Simulation summary

| Compound | Symmetry | Method | Result |
|---|---|---|---|
| Ta-W-Mo compound TaW3Mo4 | Pmm2 | PET-OMAD-S (machine-learned potential) | unit cell volume (Z = 1) 127.9 Å³ |
| Li3SbS3 | R3m | DFT-HSE06 | unit cell volume (hexagonal axes) 416.2 Å³; number of formula units Z 3 |
| hafnium titanium nickel antimonide (Hf2Ti4NiSb) | Pm | DFT-HSE06 | unit cell volume 140.8 Å³; number of atoms in the cell 8 |
| Co2MnFe2SnO8 | C2/m | r2SCAN+U | unit cell volume (Z = 2) 320.9 Å³; volume per atom 11.46 Å³ |
| Ag2CdGeSe2Te2 | C2 | r2SCAN+SOC | unit cell volume (16 atoms) 466.8 Å³ |
| HgSiSe2 | I4/mcm | r2SCAN+rVV10 | unit cell volume 457.6 Å³; number of formula units Z 4 |
| LiMnPO4 | Pnma | r2SCANh | unit cell volume (Z = 4) 297.9 Å³ |
| NaSCN | Pnma | DFT-r2SCAN | unit cell volume 301.1 Å³; number of formula units Z 4; volume per atom 18.82 Å³ |
| magnesium nickel carbide (Mg2Ni4C) | I4_1/amd | DFT-r2SCAN | unit cell volume 324.5 Å³; number of atoms in the cell 28 |
| scandium gold oxide (ScAuO2) | P6_3/mmc | PBE0+SOC | unit cell volume (8 atoms) 110.4 Å³ |
| ZrSiC2 | R3m | SevenNet-l3i5 (machine-learned potential) | unit cell volume (hexagonal axes) 166.9 Å³; number of formula units Z 3; volume per atom 13.91 Å³ |
| TaNbC | P3m1 | DFT-PBE | unit cell volume 42.30 Å³; number of formula units Z 1 |
| CaCuO2 | P4/mmm | r2SCAN+U | unit cell volume 46.72 Å³; number of formula units Z 1 |
| SrPdSn2Si | I4mm | optB86b-vdW | unit cell volume 234.9 Å³; number of atoms in the cell 10; volume per atom 23.49 Å³ |
| Ta5Co3B | P63/mcm | DFT-PBE | unit cell volume (18 atoms) 256.7 Å³ |
| ordered Sr0.5Ca0.5F2 | I4_1/amd | PET-MAD-S 1.6 (machine-learned potential) | unit cell volume (24 atoms) 356.1 Å³ |
| silver tin antimonide (AgSn2Sb3) | Cc | r2SCAN+rVV10 | unit cell volume (Z = 4) 805.7 Å³ |
| strontium zirconium oxide (SrZr2O5) | Cmcm | DFT-r2SCAN | unit cell volume 465.3 Å³; number of atoms in the cell 32 |
| Ca-Pb compound CaPb3 | Pm-3m | DFT-PBEsol | unit cell volume (Z = 1) 114.7 Å³ |
| SnGeSe2 | Pmc21 | DFT (LDA) | unit cell volume 186.2 Å³; number of formula units Z 2 |
| ordered Sr0.8Ca0.2O | I4/m | rigid-ion Morse (force field) | unit cell volume 326.3 Å³; number of atoms in the cell 20 |
| lithium lead phosphide (Li4PbP2) | R-3m | DFT-PBEsol | unit cell volume (hexagonal axes, 21 atoms) 393.2 Å³ |
| Mg2AsP7 | P1 | DFT-r2SCAN | unit cell volume (10 atoms) 202.0 Å³ |
| Mg-La-Ni-Pd compound Mg3La3NiPd2 | P-62m | DFT-r2SCAN | unit cell volume 211.7 Å³; number of atoms in the cell 9 |